Calculated properties

Q: What does DFT (r2SCAN) give for PdPt2Si in Cmcm?
A: The states at the Fermi level is 0.41 per eV per atom.

Q: What does r2SCAN+rVV10 shifted to the HSE06 gap give for Sr2Te2S5 in P-1?
A: The refractive index at long wavelengths is 2.93, the electronic permittivity is 8.59, the refractive index at 589 nm is 2.77, the birefringence at long wavelengths is 1.324, the birefringence at 589 nm is 0.750 and the onset of direct absorption at 1 per μm is 1.40 eV.

Q: What does r2SCAN+SOC give for Ta4S9Br8 in I4mm?
A: The r2SCAN gap with the coupling is 1.36 eV.

Task: estimate the r2SCAN+SOC result for C15H10BBrF2N2 in P-1.
Answer: valence spin splitting 0.00 meV, valence spin splitting coefficient α 0.00 eV Å, conduction spin splitting 0.00 meV and conduction spin splitting coefficient α 0.00 eV Å

Task: estimate the hybrid DFT (HSE06) result for Sn4As6P in Cc.
Answer: computed band gap with spin-orbit coupling 0.00 eV

Task: estimate the r2SCAN+rVV10 result for C9H10HoNO9 in P-1.
Answer: elastic constant (C11) 28.0 GPa, elastic constant (C12) 16.6 GPa, elastic constant (C13) 12.3 GPa, elastic constant (C22) 36.8 GPa, elastic constant (C23) 14.7 GPa and elastic constant (C33) 76.1 GPa

Q: What does r2SCAN+U+rVV10 give for NiAgF2 in R-3m?
A: The wavelength (dip in reflectance) is 440 nm and the reflectance (dip in reflectance) is 6 %.

Task: estimate the derived from AMSET without the carriers' screening of phonons (r2SCAN's bands fitted to HSE06's, with spin-orbit coupling), and from the phonons' Boltzmann equation (r2SCAN+rVV10) result for Sn3TeSe2 in Pnma (temperature: 300).
Answer: peak figure of merit with electrons at 600 K for the lattice scaled from 300 K 0.63

Task: estimate the r2SCAN+SOC result for V4Cr3Ga in P4/mmm.
Answer: orbital moments (spins along c, V) -0.016 μB and orbital moments (spins along a, V) -0.015 μB

Task: estimate the DFT (r2SCAN) result for Zn incorporated on the In sublattice (site 2 of 2) in In3AuPd12 in P4/mmm (substitution level 1/6).
Answer: lattice constant a 3.995 Å, lattice constant c 15.72 Å, mean distance from the doped site to its 12 nearest neighbours 2.771 Å and change in volume per atom -1.111 %

Task: estimate the DFT (r2SCAN) result for Ga4Ag2Mg3 in C2/m.
Answer: unscreened plasma energy of free electrons 5.28 eV, least unscreened plasma energy over polarisations 4.43 eV, lowest plasmon 12.86 eV, plasmonic quality −ε1/ε2 at 633 nm 0.19, sunlight absorbed by an opaque piece 30 % and daylight through a 10 nm film 12 %

Task: estimate the r2SCAN+rVV10 result for PtGeS4 in P2/m.
Answer: volume 19.5 Å³ per atom